[r2SCAN] Mn6Ga2CN (space group Fm-3m): R(450 nm) = 48 %, R(550 nm) = 53 %, R(633 nm) = 51 %, R(650 nm) = 50 %
[r2SCAN] ScMg₃Pt₁₂ intermetallic (space group #123): R(450 nm) = 67 %, R(550 nm) = 64 %, R(633 nm) = 55 %, R(650 nm) = 56 %
[r2SCAN] Sr₃Pt₂Sn₃ intermetallic (space group #12): R(450 nm) = 43 %, R(550 nm) = 51 %, R(633 nm) = 51 %, R(650 nm) = 53 %
[r2SCAN] ScPtZnIn intermetallic (space group #216): R(450 nm) = 43 %, R(550 nm) = 51 %, R(633 nm) = 55 %, R(650 nm) = 58 %
[r2SCAN] tantalum tungsten germanide (TaWGe) (space group #189): R(450 nm) = 54 %, R(550 nm) = 57 %, R(633 nm) = 55 %, R(650 nm) = 54 %
[r2SCAN] Sr₂MgCu₂Zn intermetallic (space group #72): R(450 nm) = 60 %, R(550 nm) = 75 %, R(633 nm) = 72 %, R(650 nm) = 71 %
[r2SCAN] scandium platinum indium germanide (Sc₂Pt₂In₃Ge) (space group #8): R(450 nm) = 51 %, R(550 nm) = 53 %, R(633 nm) = 55 %, R(650 nm) = 55 %
[r2SCAN] D022-scandium trialuminide: R(450 nm) = 60 %, R(550 nm) = 53 %, R(633 nm) = 43 %, R(650 nm) = 42 %
[r2SCAN] Sr₅Pt₂Zn₅ intermetallic (space group #12): R(450 nm) = 44 %, R(550 nm) = 56 %, R(633 nm) = 62 %, R(650 nm) = 63 %
[r2SCAN] Mg₄PtCu intermetallic (space group #97): R(450 nm) = 73 %, R(550 nm) = 79 %, R(633 nm) = 78 %, R(650 nm) = 78 %
[r2SCAN] HfZrRhIr intermetallic (space group #216): R(450 nm) = 33 %, R(550 nm) = 31 %, R(633 nm) = 52 %, R(650 nm) = 57 %
[r2SCAN] CaPd₄Bi₂ intermetallic (space group #136): R(450 nm) = 49 %, R(550 nm) = 57 %, R(633 nm) = 64 %, R(650 nm) = 64 %